Simulation summary

## Tl6MoBr12 (P-1)
r2SCAN+rVV10 results
6s orbital population per Tl atom (occupied states): 1.8
occupied Tl 6s band centre relative to EF: -4.13 eV
6p orbital population per Tl atom (occupied states): 1.0
4d orbital population per Mo atom (occupied states): 4.7
occupied Mo 4d band centre relative to EF: -2.82 eV
4p orbital population per Br atom (occupied states): 5.3

## ordered Hf0.5Zr2.5Al (Pbam)
r2SCAN results
5d orbital population per Hf atom (occupied states): 3.0
occupied Hf 5d band centre relative to EF: -1.62 eV
4d orbital population per Zr atom (occupied states): 3.1
occupied Zr 4d band centre relative to EF: -1.56 eV
3p orbital population per Al atom (occupied states): 2.4
occupied Al 3p band centre relative to EF: -2.33 eV

## Sr2Fe2OSe2F2 (I4/mmm)
r2SCAN results
3d orbital population per Fe atom (occupied states): 6.3
VBM-referenced center of mass of the occupied Fe 3d partial DOS: -3.09 eV
2p orbital population per O atom (occupied states): 5.2
VBM-referenced center of mass of the occupied O 2p partial DOS: -5.26 eV
4p orbital population per Se atom (occupied states): 5.2
VBM-referenced center of mass of the occupied Se 4p partial DOS: -3.05 eV

## KLaTeS (R3m)
r2SCAN+rVV10 results
3p orbital population per K atom (occupied states): 6.0
VBM-referenced center of mass of the occupied K 3p partial DOS: -13.42 eV
5d orbital population per La atom (occupied states): 1.8
4f orbital population per La atom (occupied states): 0.2
VBM-referenced center of mass of the occupied La 4f partial DOS: -1.09 eV
5s orbital population per Te atom (occupied states): 1.7

## BaInSn6 (Amm2)
r2SCAN results
5s orbital population per Sn atom (occupied states): 1.6
occupied Sn 5s band centre relative to EF: -6.80 eV
5p orbital population per Sn atom (occupied states): 2.5
occupied Sn 5p band centre relative to EF: -2.89 eV

## CeNiScSe3 (Cmcm)
r2SCAN results
4p orbital population per Se atom (occupied states): 4.6
occupied Se 4p band centre relative to EF: -4.38 eV

## LaRh6GeSb3 (P-6m2)
r2SCAN results
5p orbital population per Sb atom (occupied states): 3.2
occupied Sb 5p band centre relative to EF: -4.44 eV

## Ba4CoI2O12 (R-3m)
r2SCAN results
2p orbital population per O atom (occupied states): 5.1
VBM-referenced center of mass of the occupied O 2p partial DOS: -2.87 eV

## C8H12N6O4 (P21/c)
r2SCAN+rVV10 results
2p orbital population per C atom (occupied states): 2.5
VBM-referenced center of mass of the occupied C 2p partial DOS: -4.68 eV
1s orbital population per H atom (occupied states): 0.6
VBM-referenced center of mass of the occupied H 1s partial DOS: -5.94 eV
2p orbital population per O atom (occupied states): 4.7
VBM-referenced center of mass of the occupied O 2p partial DOS: -3.12 eV

## intermetallic Pd4Au3Ga2 (C2/m)
r2SCAN results
4d orbital population per Pd atom (occupied states): 9.4
occupied Pd 4d band centre relative to EF: -2.85 eV
5d orbital population per Au atom (occupied states): 9.7
occupied Au 5d band centre relative to EF: -4.46 eV
4s orbital population per Ga atom (occupied states): 1.2
occupied Ga 4s band centre relative to EF: -6.89 eV

## intermetallic Ta2Ru5Rh (Pbam)
r2SCAN results
5d orbital population per Ta atom (occupied states): 3.8
occupied Ta 5d band centre relative to EF: -2.92 eV
4d orbital population per Ru atom (occupied states): 7.2
occupied Ru 4d band centre relative to EF: -2.65 eV
4d orbital population per Rh atom (occupied states): 8.2
occupied Rh 4d band centre relative to EF: -3.06 eV

## Gd5Ru19P12 (P-62m)
r2SCAN results
3p orbital population per P atom (occupied states): 3.3
occupied P 3p band centre relative to EF: -5.06 eV